DFT results

Crystal  Symmetry  Case  Theory  Remark  Result
trigonal K1 Sb2 Tl1 Zn2  #164  -  r2SCAN+rVV10 shifted to the HSE06 gap  -  long-wavelength refractive index 3.57; ε∞ 12.7; real refractive index (589 nm) 4.43; double refraction at long wavelengths 0.810; birefringence Δn at 589 nm 1.331; direct absorption onset at α = 1 μm⁻¹ 1.29 eV
CuSbTeS  Pnma  -  vdW-DF3-opt2  -  ΔEf -0.16 eV/atom
hexagonal Ga1 Hf2 N1  #194  -  PBEsol with spin–orbit coupling  -  a-axis plasma energy 4.2 eV; ħω_p,c 3.4 eV
tetragonal Au2 Ca1 O4  #88  Cl replacing O, equilibrated with the crystal's decomposition phases  r2SCAN with HSE06 band edges  -  formation energy ΔEf with the Fermi level at the center of the bandgap 2.15 eV
rhombohedral Sb1 Si1 Te3  #148  -  HSE06 with spin–orbit coupling  -  intrinsic S at 600 K -279 μV/K; intrinsic S at 900 K -135 μV/K
2H delafossite AuAlO₂  -  -  LAK  -  V/N 11.5 A^3/atom
cubic Ag1 Sr4  #221  -  r²SCAN  -  ΔEf -0.09 eV/atom
monoclinic As1 Hf3 N3  #12  -  r²SCAN  -  theoretical density 9.84 g/cm3; energy relative to competing phases -32 meV atom⁻¹; cohesive energy Ec 6.89 eV/atom
orthorhombic Ag1 Ca1 Mg1  #62  -  r²SCAN  -  resistivity ρ at 300 K 12.0 uOhm cm
monoclinic Ba1 Mg3 Pb2  #12  -  r²SCAN  -  ΔEf -0.41 eV/atom
tetragonal Cu1 Rh4  #87  (110) face, thickness t = 12.6 Å  OFR2  -  electronic DOS in a window of about ±0.2 eV centered on the Fermi energy 1.359 states/eV per atom
SrNp4O12  C2/m  -  HSE  -  calculated min. direct gap 2.03 eV
CdIn2Se4  P-42m  -  HSE  -  ε∞ 6.39; refractive index 2.53; Δn 0.030; below-bandgap Fresnel reflectance 0.188; electronic polarizability 30.7 Å³ per formula unit
monoclinic H2 K1 N1 O3 Se1  #14  -  r2SCAN+rVV10  -  ΔE_hull 237 meV atom⁻¹; cohesive energy Ec 3.58 eV/atom; theoretical density 2.89 g/cm3
Ti2PtGa  P4/mmm  -  r²SCAN  -  reflectivity for light of wavelength 450 nm 50 %; reflectivity for light of wavelength 550 nm 55 %; reflectivity for light of wavelength 633 nm 54 %; reflectivity for light of wavelength 650 nm 54 %
Ge–Sb–S glass (8 at.% Ge, 22 at.% Sb and 70 at.% S)  -  -  r2SCAN with HSE06's shift  a learned potential made the glass; this method failed a lab check: Tauc gap, between like materials  calculated Tauc gap energy ET 2.029 eV
CrVO4-type InVO₄(011) with a face-centered cubic Pd(100) overlayer  -  -  r2SCAN+rVV10  -  closest atomic contact across the interface 2.06 Å; interface dipole (ID) -0.571 eV
Pnma Cr3C2(101) on P-62m SrAs(10-10)  -  -  r2SCAN+rVV10 with HSE06 band edges  this method failed a lab check: a barrier's change between two metals on one substrate  ΦBn -0.05 eV; ΦBp 0.62 eV
orthorhombic Cs1 F6 Na1 Ti1  #57  -  r²SCAN  -  wavenumber of the most intense infrared band 549 1/cm; intensity of the strongest infrared line 714 km/mol; summed IR intensity ΣI_IR 2820 km/mol; largest ωLO among the polar modes 667 1/cm
tetragonal Al1 Ba2 Sn4 Zn3  #115  -  r²SCAN  -  maximum ρλ over the transport axes 395 ×10⁻¹⁶ Ω m²
tetragonal Cu1 Pt5 Zn2  #139  -  PET-OMAD-S (machine-learned potential)  -  lowest optical phonon frequency at Γ (imaginary shown as negative) 41.25 1/cm
Sc2InAlN4  P3m1  -  LDA+SOC  -  lowest optical phonon frequency at Γ (imaginary shown as negative) 85.78 1/cm
tetragonal Bi2 Cu2 O4 Te2 Y1  #139  -  r2SCAN+rVV10  -  rigidity modulus 39.5 GPa; Young's modulus of elasticity 100 GPa; Poisson ratio 0.27; theoretical density 7.96 g/cm3; inverse volume compressibility 67.5 GPa; A^U 0.56
triclinic C₁₆H₁₀S₂  #2  -  r2SCAN+rVV10  -  ΔE_hull 314 meV atom⁻¹; cohesive energy Ec 5.26 eV/atom; theoretical density 1.43 g/cm3
tetragonal Ag3 Co1 Sc4  #123  +3.6% [001] uniaxial strain  GGA-PBEsol  -  net spin moment 0.05 μ_B/atom
Al2Se3  Cc  -  r2SCAN and r2SCAN+rVV10  signs depend on the cell's orientation  33 component of the linear electro-optic tensor r -3.43 pm/V; 21 component of the linear electro-optic tensor r -1.90 pm/V; 62 component of the linear electro-optic tensor r -1.81 pm/V; 23 component of the linear electro-optic tensor r 1.78 pm/V; 11 component of the linear electro-optic tensor r 1.50 pm/V; 42 component of the linear electro-optic tensor r 1.27 pm/V
tetragonal Ba1 H1 N1  #107  -  GGA-PBEsol  -  orientationally averaged electronic relative permittivity εr,∞ 5.124; direction-averaged n(0) 2.264; double refraction (ne − no) -0.112
monoclinic Pt1 Y5  #12  -  r²SCAN  -  net spin magnetisation including spin-orbit coupling 1.12 μB per formula unit
Si–Te glass (39 at.% Si and 61 at.% Te)  -  -  r2SCAN+rVV10  a learned potential made the glass  mass per unit volume 4.30 g/cm3
rhombohedral Li4 Mn1 S9 Ta3 Ti1  #160  -  r2SCAN+rVV10  -  V/N 15.9 A^3/atom
tetragonal Ag1 F2 Li1 Pb2 Te2  #115  -  LDA  -  V/N 20.7 A^3/atom
Sc2InGaO6  P-3m1  at 3 GPa  GGA-PBEsol  -  lowest optical phonon frequency at Γ (imaginary shown as negative) 70.18 1/cm